Computed values

ZnMoO4 (P-1) was studied in an optimally tuned hybrid (PBE-based, with a spin-orbit correction), where its offset of the lowest direct gap above the band gap, calculated with the optimally tuned hybrid equals 0.06 eV.
Fr2Cu2TiS4 (P42/mcm) was studied in r2SCAN+rVV10, where its electric field gradient (EFG) V$_{zz}$ at francium nuclei equals -18.5 ×10²¹ V/m², its quadrupole asymmetry parameter for francium equals 0.34, its electric field gradient (EFG) V$_{zz}$ at copper nuclei equals 1.93 ×10²¹ V/m², its quadrupole asymmetry parameter for copper equals 0.36, its absolute value of the nuclear quadrupole coupling constant of copper equals 10.3 MHz and its Cu NQR frequency ν$_{NQR}$ (highest line) equals 5.25 MHz.
Within hybrid DFT (HSE06), a thin film exposing the (100) face of LaPtRhGe$_{2}$ (about 8 Å thick (on the ordered crystal's own axes), with Ru for the outermost Pt) is found to have a workfunction of 3.9 eV.
Ni on As's site in SrAs2O6 (P-31m) was studied in r2SCAN with HSE06 band edges, where its spectral width of the emission at room temperature (e⁻ capture, initial q = 0) equals 0.59 eV.
Within DFT (r2SCAN), Y$_{3}$Rh$_{2}$PdSn$_{3}$ (#189) is found to have an average interband dielectric loss factor ε″ over the 800–2500 nm band of 21.
Rb$_{2}$SnI$_{2}$Br$_{4}$ (#139) was studied in DFT (r2SCAN), where its r2SCAN band gap without spin-orbit coupling equals 0.96 eV.
Ca$_{2}$Si$_{3}$S (#166) (compare: mixture) was studied in LDA against the same mixture relaxed again, where its energy above the competing phase assemblage in the local-density approximation equals 26 meV per atom.
The 119Sn Mössbauer spectrum of LaRh5SnP2 (P4/mmm) was studied in DFT (r2SCAN), where its Sn Mössbauer isomer shift with respect to CaSnO$_{3}$ or SnO$_{2}$ equals 1.47 mm/s, its Mössbauer quadrupole splitting of tin equals 0.56 mm/s, its electric field gradient (EFG) V$_{zz}$ at tin nuclei equals -6.80 ×10²¹ V/m² and its quadrupole asymmetry parameter for tin equals 0.00.